Task: estimate the PBEsol+DMFT result for Ti3Cu (P4/mmm).
Answer: electronic specific-heat coefficient γ 8.212 mJ/(mol K²)

Q: What does PBEsol+DMFT give for trigonal HfMoS$_3$Te (#156) (pressurized to 2 GPa)?
A: The electronic specific-heat coefficient γ is 7.698 mJ/(mol K²).

Q: What does PBEsol+DMFT give for MgRhZn (I4/mmm)?
A: The electronic specific-heat coefficient γ is 3.132 mJ/(mol K²).

Task: estimate the PBEsol+DMFT result for a (110) film of IrCo2Al (about 7 Å thick, with Ga for the outermost Al).
Answer: electronic specific-heat coefficient γ 20.672 mJ/(mol K²)

Q: What does PBEsol+DMFT give for tetragonal Hf$_2$Mn (#139) (at the lattice parameters of Ta$_2$Mn)?
A: The electronic specific-heat coefficient γ is 12.651 mJ/(mol K²).

Task: estimate the PBEsol+DMFT result for cubic VIn$_4$ (#229).
Answer: electronic specific-heat coefficient γ 31.125 mJ/(mol K²)

Task: estimate the PBEsol+DMFT result for orthorhombic NbAgCo$_2$Ni$_2$ (#44).
Answer: electronic specific-heat coefficient γ 31.320 mJ/(mol K²)

Q: What does PBEsol+DMFT give for monoclinic TaV$_4$S$_8$ (#12)?
A: The electronic specific-heat coefficient γ is 125.42 mJ/(mol K²).

Q: What does PBEsol+DMFT give for Co2PtNi (I4/mmm) (-3% biaxial strain in the (100) plane)?
A: The electronic specific-heat coefficient γ is 75.64 mJ/(mol K²).

Task: estimate the PBEsol+DMFT result for monoclinic Zr$_4$FeNiBi$_2$ (#6).
Answer: electronic specific-heat coefficient γ 17.712 mJ/(mol K²)

Task: estimate the PBEsol+DMFT result for trigonal Ti$_3$TaTl$_2$C$_2$ (#156).
Answer: electronic specific-heat coefficient γ 8.960 mJ/(mol K²)

Task: estimate the PBEsol+DMFT result for WCo5 (Cmmm).
Answer: electronic specific-heat coefficient γ 34.134 mJ/(mol K²)